DFT results

Crystal & Symmetry & Functional & Remark & Result \\
\hline
orthorhombic In₂PAs & No. 26 & GGA-PBEsol & - & cell volume 213.5 Å³; number of atoms in the cell 8; volume per atom 26.69 Å³ \\
tetragonal RbIrSi & No. 129 & vdW-DF3-opt2 & - & unit cell volume 171.8 Å³; number of atoms in the cell 6; volume per atom 28.63 Å³ \\
orthorhombic Na₃GaH₆ & No. 36 & r²SCAN & - & unit-cell volume 596.8 Å³; number of formula units Z 4 \\
orthorhombic WRuAg₂ & No. 38 & GGA-PBEsol & - & conventional cell volume (16 atoms) 248.1 Å³; volume per atom 15.51 Å³ \\
PbSrHf2O6 & Amm2 & DFT-LDA & - & unit cell volume (20 atoms) 272.0 Å³ \\
tetragonal RuPd₂NiGe₂ & No. 115 & GGA-PBEsol & - & unit cell volume 84.69 Å³; number of atoms in the cell 6 \\
tetragonal Hf₂ZrAgN & No. 123 & PET-OMat-S (machine-learned potential) & - & volume of the conventional unit cell 87.37 Å³; number of atoms in the cell 5 \\
rocksalt LaSb & No. 225 & PET-OMAD-S (machine-learned potential) & - & unit cell volume (Z = 4) 273.1 Å³; volume per atom 34.14 Å³ \\
anatase (TiO₂) & - & rev-vdW-DF2 & - & conventional cell volume 138.6 Å³; number of formula units Z 4 \\
cubic TaCo₄Au & No. 216 & HSE & doubtful & conventional cell volume 325.9 Å³; number of formula units Z 4 \\
orthorhombic CrB & - & r²SCAN & - & unit cell volume (Z = 4) 65.82 Å³; volume per atom 8.227 Å³ \\
orthorhombic CSi₂O₆ & No. 21 & rSCAN & - & unit cell volume (18 atoms) 206.5 Å³; volume per atom 11.47 Å³ \\
orthorhombic Ba₃GeS₅ & No. 62 & r²SCANh & - & unit cell volume 1005 Å³; number of formula units Z 4 \\
trigonal ReSeTe & No. 156 & PBE+D3(BJ) & - & unit cell volume (Z = 4) 253.9 Å³ \\
beta-PtO2 & Pnnm & r²SCAN & - & conventional cell volume 64.26 Å³; number of formula units Z 2; volume per atom 10.71 Å³ \\
monoclinic Cu₂MgSiO₄ & No. 12 & TM & - & unit cell volume (Z = 2) 162.0 Å³; volume per atom 10.13 Å³ \\
LaIrAlSi & Cmcm & r²SCAN & - & volume of the unit cell (16 atoms) 321.6 Å³ \\
monoclinic Pb₄BeS₄Se & No. 8 & GGA-PBE & - & cell volume 543.7 Å³; number of formula units Z 2 \\
tetragonal Pb₃HgTe₄ & No. 123 & GGA-PBEsol & - & volume of the unit cell (8 atoms) 255.3 Å³ \\
rhombohedral AgBiP₂Se₆ & No. 148 & OFR2 & - & unit cell volume (hexagonal axes) 1533 Å³; number of formula units Z 6; volume per atom 25.55 Å³ \\
orthorhombic YZrNO₂ & No. 24 & GGA-PBEsol & - & unit cell volume 262.2 Å³; number of formula units Z 4 \\
As4SeS & P-1 & rVV10 & - & conventional cell volume 315.4 Å³; number of formula units Z 2 \\
tetragonal BaFeCoP₂ & No. 119 & SOGGA & - & volume of the conventional unit cell 168.6 Å³; number of formula units Z 2 \\
Sr2Th4H13 & P4mm & r²SCAN & - & volume of the unit cell (19 atoms) 251.0 Å³; volume per atom 13.21 Å³ \\